| Crystal | Symmetry | System | Method | C adsorption energy (RPBE) [eV] |
|---|---|---|---|---|
| marcasite-type NiSe2 | Pnnm | (010) surface | RPBE | 3.54 |